crystal & theory & remark & result \\
\hline
I-42d CuInS2(110) on F-43m CuBr(110) & r2SCAN+rVV10 with dielectric-dependent hybrid r2SCAN band edges & not checked against measurements & valence-band offset (CuInS2 minus CuBr) 0.34 eV; conduction-band offset (CuInS2 minus CuBr) -1.18 eV \\
Pnma LaScO3(001) on Pm-3m BaSnO3(110) & HSE06 & this method missed its lab check & valence-band offset (LaScO3 minus BaSnO3) 0.43 eV \\
Fm-3m SrF2(110) on P-43m Cu3TaSe4(110) & r2SCAN+rVV10 with HSE06 band edges & - & valence-band offset (SrF2 minus Cu3TaSe4) -4.31 eV; conduction-band offset (SrF2 minus Cu3TaSe4) 2.37 eV \\
Na3OCl(110) on Y2O3(110) & r2SCAN+rVV10 with HSE06 band edges & - & valence-band offset (Na3OCl minus Y2O3) 0.202 eV; conduction-band offset (Na3OCl minus Y2O3) -1.82 eV \\
Fm-3m CaF2(110) on I-42d CuBSe2(101), fit 2 & r2SCAN+rVV10 with HSE06 band edges & - & valence-band offset (CaF2 minus CuBSe2) -5.00 eV; conduction-band offset (CaF2 minus CuBSe2) 2.15 eV \\
P63mc BeO(0001)B on R-3c Al2O3(01-12), fit 2 & r2SCAN+rVV10 with HSE06 band edges & - & valence-band offset (BeO minus Al2O3) -0.248 eV; conduction-band offset (BeO minus Al2O3) 1.15 eV \\
Fm-3m Rb2Se(110) on P-43m Cu3NbSe4(110), fit 2 & r2SCAN+rVV10 with HSE06 band edges & - & valence-band offset (Rb2Se minus Cu3NbSe4) 0.513 eV; conduction-band offset (Rb2Se minus Cu3NbSe4) 0.995 eV \\
GaSb(110) on InGaAs2(100) [zincblende (110)] & r2SCAN+rVV10 with HSE06 band edges & not checked against measurements & valence-band offset (GaSb minus InGaAs2) 0.55 eV; conduction-band offset (GaSb minus InGaAs2) 0.61 eV \\
SiGe(110) on Ge(110), coincidence cell 2 & r2SCAN+rVV10 with HSE06 band edges & this method missed its lab check & valence-band offset (SiGe minus Ge) -0.42 eV; conduction-band offset (SiGe minus Ge) -0.08 eV \\
Si2N2O(110) on InS(010) & r2SCAN+rVV10 with HSE06 band edges & - & valence-band offset (Si2N2O minus InS) -1.12 eV; conduction-band offset (Si2N2O minus InS) 3.64 eV \\
NdSF(001) on BaSnO3(110), coincidence cell 2 & r2SCAN+rVV10 with HSE06 band edges & 4f levels left out & valence-band offset (NdSF minus BaSnO3) 2.35 eV; conduction-band offset (NdSF minus BaSnO3) 1.82 eV \\
ErNiSb(100) on BaS(100) & r2SCAN+rVV10 with HSE06 band edges & 4f levels left out & valence-band offset (ErNiSb minus BaS) 2.91 eV; conduction-band offset (ErNiSb minus BaS) 0.24 eV \\
hexagonal CdS(11-20) on SrSiO3(10-1) & r2SCAN+rVV10 with HSE06 band edges & - & valence-band offset (CdS minus SrSiO3) 2.22 eV; conduction-band offset (CdS minus SrSiO3) -2.05 eV \\
Bi2Ti4O11(100) on Bi2Te2S(0001) & r2SCAN+rVV10 with HSE06 band edges & - & valence-band offset (Bi2Ti4O11 minus Bi2Te2S) -1.44 eV \\
TmOI(001) on GaAs(110) & r2SCAN+rVV10 with HSE06 band edges & 4f levels left out & valence-band offset (TmOI minus GaAs) -1.54 eV; conduction-band offset (TmOI minus GaAs) 1.16 eV \\
InN(0001)B on ZnAl2S4(111), coincidence cell 2 & r2SCAN+rVV10 with HSE06 band edges & - & valence-band offset (InN minus ZnAl2S4) 0.626 eV; conduction-band offset (InN minus ZnAl2S4) -2.10 eV \\